monoclinic ordered Sr₁.₂₅Ca₀.₇₅Si [Pm] by r2SCAN shifted to the HSE06 gap => static index of refraction (electronic only) 3.51, clamped-ion dielectric permittivity ε(∞) 12.3, real part of the complex refractive index at 589 nm 4.42, zero-frequency electronic birefringence Δn(0) 0.026, birefringence at 589 nm 0.929, direct-transition absorption onset at α = 1 × 10⁴ cm⁻¹ 0.86 eV
tetragonal Zr₂La₂O₅Te₂ [I4/mmm] by r2SCAN shifted to the HSE06 gap + spin-orbit coupling => static index of refraction (electronic only) 2.48, clamped-ion dielectric permittivity ε(∞) 6.17, real part of the complex refractive index at 589 nm 2.75, zero-frequency electronic birefringence Δn(0) 0.034, birefringence at 589 nm 0.150, direct-transition absorption onset at α = 1 × 10⁴ cm⁻¹ 2.05 eV
tetragonal YCsS₄ [P4/nbm] by r2SCAN+rVV10 shifted to the HSE06 gap => static index of refraction (electronic only) 2.31, clamped-ion dielectric permittivity ε(∞) 5.35, real part of the complex refractive index at 589 nm 2.43, zero-frequency electronic birefringence Δn(0) 0.281, birefringence at 589 nm 0.329, direct-transition absorption onset at α = 1 × 10⁴ cm⁻¹ 3.22 eV
Bi2Ge2Se5 [P-3m1] by r2SCAN+rVV10 shifted to the HSE06 gap => static index of refraction (electronic only) 4.76, clamped-ion dielectric permittivity ε(∞) 22.6, real part of the complex refractive index at 589 nm 6.65, zero-frequency electronic birefringence Δn(0) 0.192, birefringence at 589 nm 0.133, direct-transition absorption onset at α = 1 × 10⁴ cm⁻¹ 1.17 eV
monoclinic CuAgF₃ [C2/c] by r2SCAN shifted to the HSE06 gap => static index of refraction (electronic only) 1.78, clamped-ion dielectric permittivity ε(∞) 3.15, real part of the complex refractive index at 589 nm 1.84, zero-frequency electronic birefringence Δn(0) 0.041, birefringence at 589 nm 0.045, reciprocal dispersive power 15
trigonal VTiHgI₆ [P312] by r2SCAN+U+rVV10 shifted to the HSE06 gap => static index of refraction (electronic only) 2.71, clamped-ion dielectric permittivity ε(∞) 7.36, real part of the complex refractive index at 589 nm 2.98, zero-frequency electronic birefringence Δn(0) 0.056, birefringence at 589 nm 0.201, direct-transition absorption onset at α = 1 × 10⁴ cm⁻¹ 1.00 eV
C12H10O12Pb3 [C2/c] by r2SCAN+rVV10 shifted to the HSE06 gap => static index of refraction (electronic only) 1.83, clamped-ion dielectric permittivity ε(∞) 3.36, real part of the complex refractive index at 589 nm 1.87, zero-frequency electronic birefringence Δn(0) 0.050, birefringence at 589 nm 0.053, reciprocal dispersive power 36
rhombohedral TaHTe₂ [R3m] by r2SCAN shifted to the HSE06 gap + spin-orbit coupling => static index of refraction (electronic only) 3.48, clamped-ion dielectric permittivity ε(∞) 12.1, real part of the complex refractive index at 589 nm 4.28, zero-frequency electronic birefringence Δn(0) 0.335, birefringence at 589 nm 0.703, direct-transition absorption onset at α = 1 × 10⁴ cm⁻¹ 2.10 eV
TbNi(SO4)(OH)3 [P212121] by r2SCAN+U shifted to the HSE06 gap => static index of refraction (electronic only) 1.68, clamped-ion dielectric permittivity ε(∞) 2.83, real part of the complex refractive index at 589 nm 1.70, zero-frequency electronic birefringence Δn(0) 0.010, birefringence at 589 nm 0.011, reciprocal dispersive power 65
rhombohedral Cu₃Li₂SbO₈ [R-3] by r2SCAN shifted to the HSE06 gap => static index of refraction (electronic only) 2.42, clamped-ion dielectric permittivity ε(∞) 5.85, real part of the complex refractive index at 589 nm 2.83, zero-frequency electronic birefringence Δn(0) 0.112, birefringence at 589 nm 0.246, direct-transition absorption onset at α = 1 × 10⁴ cm⁻¹ 2.24 eV
Pb5TeO8 [P21/c] by r2SCAN shifted to the HSE06 gap => static index of refraction (electronic only) 2.28, clamped-ion dielectric permittivity ε(∞) 5.18, real part of the complex refractive index at 589 nm 2.38, zero-frequency electronic birefringence Δn(0) 0.025, birefringence at 589 nm 0.028, reciprocal dispersive power 16
LiBaZr2F11 [I4/m] by r2SCAN shifted to the HSE06 gap => static index of refraction (electronic only) 1.57, clamped-ion dielectric permittivity ε(∞) 2.45, real part of the complex refractive index at 589 nm 1.58, zero-frequency electronic birefringence Δn(0) 0.016, birefringence at 589 nm 0.016, reciprocal dispersive power 84
triclinic silver(II) hexafluoroantimonate (AgSb₂F₁₂) [P-1] by r2SCAN+rVV10 shifted to the HSE06 gap => static index of refraction (electronic only) 1.54, clamped-ion dielectric permittivity ε(∞) 2.36, real part of the complex refractive index at 589 nm 1.56, zero-frequency electronic birefringence Δn(0) 0.085, birefringence at 589 nm 0.104, reciprocal dispersive power 28
At2Cl [C2] by r2SCAN shifted to the HSE06 gap + spin-orbit coupling => static index of refraction (electronic only) 2.72, clamped-ion dielectric permittivity ε(∞) 7.42, real part of the complex refractive index at 589 nm 3.46, zero-frequency electronic birefringence Δn(0) 1.046, birefringence at 589 nm 1.780, direct-transition absorption onset at α = 1 × 10⁴ cm⁻¹ 1.55 eV
triclinic C₁₁H₉ClN₂O₂ [P-1] by r2SCAN+rVV10 shifted to the HSE06 gap => static index of refraction (electronic only) 1.82, clamped-ion dielectric permittivity ε(∞) 3.31, real part of the complex refractive index at 589 nm 1.88, zero-frequency electronic birefringence Δn(0) 0.542, birefringence at 589 nm 0.633, reciprocal dispersive power 17
RbBaAs [Pnma] by r2SCAN+rVV10 shifted to the HSE06 gap => static index of refraction (electronic only) 2.55, clamped-ion dielectric permittivity ε(∞) 6.53, real part of the complex refractive index at 589 nm 3.11, zero-frequency electronic birefringence Δn(0) 0.067, birefringence at 589 nm 0.340, direct-transition absorption onset at α = 1 × 10⁴ cm⁻¹ 2.12 eV